We ran r2SCAN+rVV10 with HSE06 band edges on an O substitutional on S in rubidium disulfide (space group P-62m, #189) (crystallographic site 2e, x/a = 0, y/b = 0, z/c = 0.32) and found that its 0–0 transition energy for electron capture starting from charge state +1 is 1.78 eV, its relaxation energy E_rel (electron capture, initial charge +1) is 0.73 eV, its average phonon energy for electron capture in charge state +1 is 51 meV, its classical barrier for nonradiative electron capture in the +1 charge state is 0.38 eV, its luminescence peak if a centre of charge +1 captures an electron radiatively is 1.05 eV and its FWHM at 300 K of the luminescence from electron capture by a centre of charge +1 is 0.52 eV.
We ran r2SCAN on Ca2Pt2Al3 (space group C2/m) (remark: metallic, and in good metals electrons carry most of the heat) and found that its bulk-to-shear modulus ratio is 1.69, its longitudinal sound velocity is 4.73 km s⁻¹, its shear sound velocity is 2.72 km s⁻¹, its average acoustic velocity is 3.02 km s⁻¹, its Debye temperature is 330 K and its minimum lattice contribution to the thermal conductivity is 0.76 W m-1 K-1.
When Rh6CaGeAs3 (space group P-6m2, #187) is calculated with r2SCAN, the elastic stiffness constant C11 is 298 GPa, the elastic stiffness constant C12 is 125 GPa, the elastic stiffness constant C13 is 145 GPa, the elastic stiffness constant C33 is 254 GPa and the elastic stiffness constant C44 is 65.1 GPa.
When CrAg6SiO8 (space group I41/amd, #141) is calculated with r2SCAN, the DOS(E_F) is 0.036 per eV per atom.
When TaRb2SBr5 (space group I4mm, #107) is calculated with rev-vdW-DF2 (remark: doubtful), the electron band mass is 1.18 mₑ.
When Al2Sn3N4 (aluminum tin nitride) (space group P-3m1, #164) is calculated with r2SCAN+rVV10, the formation enthalpy is -0.6 eV atom⁻¹.
When warwickite MgGaO4B is calculated with r2SCAN, the electron Fröhlich parameter α_e is 1.93, the electron polaron stabilization energy is 151 meV, the e⁻ polaron eff. mass is 0.62 mₑ, the Fröhlich electron-phonon coupling parameter for holes is 5.06, the hole polaron stabilization energy is 411 meV and the mean LO phonon frequency ω_LO is 76 meV.
When CuIrF6 (copper iridium fluoride) (space group P-1, #2) is calculated with r2SCAN, the local magnetic moment on Cu is 0.75 μ_B and the local magnetic moment on Ir is 0.53 μ_B.
We ran r2SCAN on NaLiBeF4 (sodium lithium beryllium fluoride) (space group Pnma, #62) and found that its conduction-band effective mass along b is 0.69 mₑ, its m_e*[100] is 0.69 mₑ and its m_e*[001] is 0.71 mₑ.
We ran DD-RSH-CAM on N on O's site in BaZnTe2O7 (space group Ama2) (site 4b at 0.25 0.48 0.97) and found that its transition level ε(+2/+1) measured from the VBM is 1.78 eV, its transition level ε(+2/+1) measured down from the CBM is 3.41 eV, its transition level ε(+1/0) measured from the VBM is 2.31 eV, its transition level ε(+1/0) measured down from the CBM is 2.88 eV, its transition level ε(0/−1) measured from the VBM is 2.87 eV and its transition level ε(0/−1) measured down from the CBM is 2.32 eV.
When CuCdZnF6 (copper cadmium zinc fluoride) (space group P-31c, #163) is calculated with r2SCAN, the electron band mass is 24.00 mₑ.
When mobile electrons in tin(IV) pyrophosphate (space group P-1, #2) is calculated with r2SCAN with spin–orbit coupling, the thermoelectric power (TEP) at 900 K with doping of 1e+18 per cubic centimetre is -586 μV K⁻¹, the thermoelectric power (TEP) at 900 K with doping of 1e+19 per cubic centimetre is -388 μV K⁻¹, the thermoelectric power (TEP) at 900 K with doping of 1e+20 per cubic centimetre is -199 μV K⁻¹ and the thermoelectric power (TEP) at 900 K with doping of 1e+21 per cubic centimetre is -54 μV K⁻¹.
We ran PBEsol on CdBeZn2S4 (cadmium beryllium zinc sulfide) (space group R3m, #160) (remark: without LO-TO splitting) and found that its highest-frequency Γ mode without LO–TO splitting is 594 cm-1.
When Rb2GaTiCl6 (space group C2/m) is calculated with r2SCAN+U+rVV10, the energy above the ground-state hull is 68 meV per atom and the density is 2.96 g/cc.
When zero-dimensional perovskite Cs4PbBr6 (space group R-3c) is calculated with r2SCAN+rVV10, the bulk-to-shear modulus ratio is 1.79, the longitudinal sound velocity is 2.38 km s⁻¹, the shear sound velocity is 1.35 km s⁻¹, the average acoustic velocity is 1.50 km s⁻¹, the Debye temperature is 129 K and the minimum lattice contribution to the thermal conductivity is 0.23 W m-1 K-1.
We ran r2SCAN+rVV10 on Bi3Te2Se (space group P-3m1, #164) and found that its interband ε_2 at 0.5 eV is 14, its interband ε_2 at 0.75 eV is 14, its interband ε_2 at 1 eV is 14, its interband ε_2 at 1.25 eV is 14, its interband ε_2 at 1.5 eV is 17 and its interband ε_2 at 2 eV is 34.